First-principles data

Ti$_{4}$BO in P2/m / PBEsol+DMFT / electronic specific heat coefficient C$_{el}$/T 13.344 mJ/(mol K²)
SrZrZn$_{4}$ in P6/mmm / DFT (r2SCAN) / energy above the ground-state hull 0.0 meV per atom / cohesive energy of the solid 2.57 eV per atom / density of states at the Fermi energy 0.38 per eV per atom / bare linear specific-heat coefficient γ$_{b}$ 5.40 mJ/(mol K²) / volumetric mass density 5.87 g/cm^3
WMo9 in P4/mmm / DFT (r2SCAN) / energy above the ground-state hull 1 meV per atom / cohesive energy of the solid 5.86 eV per atom / density of states at the Fermi energy 0.54 per eV per atom / bare linear specific-heat coefficient γ$_{b}$ 12.8 mJ/(mol K²) / volumetric mass density 11.1 g/cm^3 / formation energy with SOC 0.002 eV per atom
Mg$_{3}$Ni$_{2}$Si$_{4}$ in C2/m / DFT (r2SCAN) / energy above the ground-state hull 91 meV per atom / cohesive energy of the solid 3.92 eV per atom / density of states at the Fermi energy 0.40 per eV per atom / bare linear specific-heat coefficient γ$_{b}$ 8.55 mJ/(mol K²) / volumetric mass density 3.62 g/cm^3
gallium antimonide (GaSb) / DFT (PBEsol) / mean coefficient of linear thermal expansion at T = 300 K 6.431 10⁻⁶/K / macroscopic Grüneisen parameter at 300 K 0.725 / isobaric heat capacity C$_{p}$ at T = 300 K 47.78 J/(mol K) / entropy at 298.15 K 77.32 J/(mol K) [measured: linear thermal expansion coefficient 6.9 10⁻⁶/K (zincblende, 300 K), Grüneisen parameter 0.75 (high-temperature value, thermal expansion), heat capacity 48.5 J/(mol K) (298.15 K), standard entropy 76.1 J/(mol K) (298 K)]
ThPb3K2F12 in P-6, element: F / PET-MAD, harmonic, on a structure that the potential relaxed and DFT didn't / edge ratio ν$_{high}$/ν$_{low}$ of the lowest-lying vibrational band gap predicted by an ML potential (1 for a gapless spectrum) 1.13 / vibrational zero-point energy calculated with a machine learning force field 34.0 meV per atom / vibrational entropy at 298 K from a machine-learning potential 605 J/(mol K) / F-projected average phonon frequency ⟨ω⟩ (ML potential) 222 cm^-1 / average F force constant (MLIP) 63 N/m / rms displacement of F along one axis at 0 K from a machine-learned potential 0.070 Å
Pt$_{8}$Co$_{2}$ZnHg in I4/mmm / PBEsol+DMFT / electronic specific heat coefficient C$_{el}$/T 188.2 mJ/(mol K²)
NiAs-type magnesium selenide (MgSe) / DFT (r2SCAN) / softest optical mode frequency at q = 0 (negative if unstable) 126.0 cm^-1 / mean coefficient of linear thermal expansion at T = 300 K 16.11 10⁻⁶/K / in-plane (⊥ c) coefficient of linear thermal expansion at 300 K 14.79 10⁻⁶/K / α$_{c}$ at 300 K 18.75 10⁻⁶/K / macroscopic Grüneisen parameter at 300 K 1.704 / isobaric heat capacity C$_{p}$ at T = 300 K 47.90 J/(mol K) [measured: MgSe (rock salt, Fm-3m): heat capacity 47.98 J/(mol K) (298 K)]
rubidium tetrathiotungstate (Rb2WS4) in Pnma / r2SCAN+rVV10 / heat capacity at constant volume (50 K) 78.4 J/(mol K) / heat capacity at constant volume (100 K) 116.9 J/(mol K) / heat capacity at constant volume (200 K) 147.0 J/(mol K) / heat capacity at constant volume (298 K) 159.6 J/(mol K) / heat capacity at constant volume (600 K) 170.1 J/(mol K) / heat capacity at constant volume (1000 K) 172.9 J/(mol K)
La$_{12}$Ru$_{6}$Bi in Im-3 / DFT (r2SCAN) / energy above the ground-state hull 92 meV per atom / cohesive energy of the solid 4.92 eV per atom / density of states at the Fermi energy 1.03 per eV per atom / bare linear specific-heat coefficient γ$_{b}$ 46.2 mJ/(mol K²) / volumetric mass density 7.43 g/cm^3 / formation energy with SOC -0.328 eV per atom
NiPtS$_{2}$ in P4$_{1}$ / PET-MAD, harmonic, at constant volume, on a structure that the potential relaxed and DFT didn't / harmonic phonon heat capacity at 298 K calculated with a machine-learned potential 85.6 J/(mol K)
Ca2CoNbO6 in P21/c / r2SCAN+U / heat capacity at constant volume (50 K) 18 J/(mol K) / heat capacity at constant volume (100 K) 69 J/(mol K) / heat capacity at constant volume (200 K) 148 J/(mol K) / heat capacity at constant volume (298 K) 190 J/(mol K) / heat capacity at constant volume (600 K) 231 J/(mol K) / heat capacity at constant volume (1000 K) 242 J/(mol K)
Zr5TiPd4 in P4/mmm / DFT (r2SCAN) / energy above the ground-state hull 85 meV per atom / cohesive energy of the solid 5.43 eV per atom / density of states at the Fermi energy 0.86 per eV per atom / bare linear specific-heat coefficient γ$_{b}$ 20.2 mJ/(mol K²) / volumetric mass density 8.18 g/cm^3
NbV$_{2}$Al in Fm-3m / DFT (r2SCAN) / vibrational entropy S$_{vib}$ at T = 50 K 3.6 J/(mol K) / vibrational entropy S$_{vib}$ at T = 100 K 21.6 J/(mol K) / vibrational entropy S$_{vib}$ at T = 200 K 65.6 J/(mol K) / vibrational entropy S$_{vib}$ at T = 298 K 99.2 J/(mol K) / vibrational entropy S$_{vib}$ at T = 600 K 164.8 J/(mol K) / vibrational entropy S$_{vib}$ at T = 1000 K 214.8 J/(mol K)
Ta$_{2}$Ru$_{5}$P in Pbam / DFT (r2SCAN) / energy above the ground-state hull 0.0 meV per atom / cohesive energy of the solid 6.83 eV per atom / density of states at the Fermi energy 0.33 per eV per atom / bare linear specific-heat coefficient γ$_{b}$ 6.16 mJ/(mol K²) / volumetric mass density 13.16 g/cm^3 / formation energy with SOC -0.481 eV per atom
C$_{8}$H$_{8}$Cl$_{2}$N$_{4}$Zn in Ccce / r2SCAN+rVV10 / vibrational entropy S$_{vib}$ at T = 50 K 32 J/(mol K) / vibrational entropy S$_{vib}$ at T = 100 K 97 J/(mol K) / vibrational entropy S$_{vib}$ at T = 200 K 202 J/(mol K) / vibrational entropy S$_{vib}$ at T = 298 K 288 J/(mol K) / vibrational entropy S$_{vib}$ at T = 600 K 501 J/(mol K) / vibrational entropy S$_{vib}$ at T = 1000 K 718 J/(mol K)
Ta$_{4}$NbW in P4/mmm, (110) facet, slab thickness = 4.6 Å / PBEsol+DMFT / electronic specific heat coefficient C$_{el}$/T 21.978 mJ/(mol K²)
Ni$_{2}$PdZn$_{8}$ in C2/m / DFT (r2SCAN) / energy above the ground-state hull 30 meV per atom / cohesive energy of the solid 2.53 eV per atom / density of states at the Fermi energy 0.25 per eV per atom / bare linear specific-heat coefficient γ$_{b}$ 6.4 mJ/(mol K²) / volumetric mass density 8.66 g/cm^3
Ba3GaI2 in C2/m / r2SCAN+rVV10 / energy above the ground-state hull 39 meV per atom / cohesive energy of the solid 3.33 eV per atom / density of states at the Fermi energy 0.36 per eV per atom / bare linear specific-heat coefficient γ$_{b}$ 5.04 mJ/(mol K²) / volumetric mass density 4.66 g/cm^3 / formation energy with SOC -1.221 eV per atom
Y$_{8}$C$_{3}$OS$_{3}$ in R-3m / DFT (r2SCAN) / energy above the ground-state hull 34 meV per atom / cohesive energy of the solid 6.13 eV per atom / density of states at the Fermi energy 0.32 per eV per atom / bare linear specific-heat coefficient γ$_{b}$ 11.4 mJ/(mol K²) / volumetric mass density 4.89 g/cm^3
niobium tin carbide MAX phase in P6$_{3}$/mmc / r2SCAN with the coupling to phonons / γ (r2SCAN) 5.51 mJ/(mol K²) [measured: Sommerfeld coefficient 5.72 mJ/(mol K²) (MAX phase, low-temperature heat capacity)]
MgRh$_{4}$Al$_{3}$ in P4/mmm / DFT (r2SCAN) / energy above the ground-state hull 0.0 meV per atom / cohesive energy of the solid 5.34 eV per atom / density of states at the Fermi energy 0.18 per eV per atom / bare linear specific-heat coefficient γ$_{b}$ 3.28 mJ/(mol K²) / volumetric mass density 7.97 g/cm^3
PdPt$_{12}$In$_{3}$ in P4/mmm / DFT (r2SCAN) / energy above the ground-state hull 6 meV per atom / cohesive energy of the solid 5.30 eV per atom / density of states at the Fermi energy 0.89 per eV per atom / bare linear specific-heat coefficient γ$_{b}$ 33.4 mJ/(mol K²) / volumetric mass density 18.2 g/cm^3 / formation energy with SOC -0.304 eV per atom
KCu$_{4}$Sb$_{2}$ in R-3m / DFT (r2SCAN) / energy above the ground-state hull 6 meV per atom / cohesive energy of the solid 3.24 eV per atom / density of states at the Fermi energy 0.24 per eV per atom / bare linear specific-heat coefficient γ$_{b}$ 3.99 mJ/(mol K²) / volumetric mass density 6.17 g/cm^3 / formation energy with SOC -0.166 eV per atom
alpha-molybdenum monoboride (MoB) / PBEsol+DMFT / electronic specific heat coefficient C$_{el}$/T 1.634 mJ/(mol K²) [measured: MoB (phase not stated): Sommerfeld coefficient 2.32 mJ/(mol K²)]
Ca$_{2}$Co$_{2}$RhIr$_{2}$B$_{4}$ in Fmmm / DFT (r2SCAN) / energy above the ground-state hull 81 meV per atom / cohesive energy of the solid 5.79 eV per atom / density of states at the Fermi energy 0.42 per eV per atom / bare linear specific-heat coefficient γ$_{b}$ 10.8 mJ/(mol K²) / volumetric mass density 8.61 g/cm^3 / formation energy with SOC -0.504 eV per atom
Ba$_{6}$NiCu in P-31c / DFT (r2SCAN) / energy above the ground-state hull 49 meV per atom / cohesive energy of the solid 2.56 eV per atom / density of states at the Fermi energy 0.69 per eV per atom / bare linear specific-heat coefficient γ$_{b}$ 12.96 mJ/(mol K²) / volumetric mass density 3.90 g/cm^3
RhPd$_{8}$Au$_{2}$ in C2/m / DFT (r2SCAN) / energy above the ground-state hull 41 meV per atom / cohesive energy of the solid 4.10 eV per atom / density of states at the Fermi energy 1.03 per eV per atom / bare linear specific-heat coefficient γ$_{b}$ 26.8 mJ/(mol K²) / volumetric mass density 13.27 g/cm^3 / formation energy with SOC -0.007 eV per atom
Zr$_{5}$ZnSb$_{9}$ in P4/n / DFT (r2SCAN) / energy above the ground-state hull 7 meV per atom / cohesive energy of the solid 4.14 eV per atom / density of states at the Fermi energy 0.30 per eV per atom / bare linear specific-heat coefficient γ$_{b}$ 10.8 mJ/(mol K²) / volumetric mass density 7.62 g/cm^3 / formation energy with SOC -0.618 eV per atom
Ti$_{3}$Co$_{2}$Cu in P4/mmm / DFT (r2SCAN) / energy above the ground-state hull 37 meV per atom / cohesive energy of the solid 4.85 eV per atom / density of states at the Fermi energy 0.60 per eV per atom / bare linear specific-heat coefficient γ$_{b}$ 8.52 mJ/(mol K²) / volumetric mass density 6.56 g/cm^3
Ta$_{2}$Nb$_{3}$Mo in Cmmm / DFT (r2SCAN) / energy above the ground-state hull 42 meV per atom / cohesive energy of the solid 6.84 eV per atom / density of states at the Fermi energy 1.17 per eV per atom / bare linear specific-heat coefficient γ$_{b}$ 16.56 mJ/(mol K²) / volumetric mass density 11.6 g/cm^3 / formation energy with SOC -0.039 eV per atom
Ruddlesden–Popper Sr$_{3}$V$_{2}$O$_{7}$ in I4/mmm / PBEsol+DMFT / electronic specific heat coefficient C$_{el}$/T 18.43 mJ/(mol K²)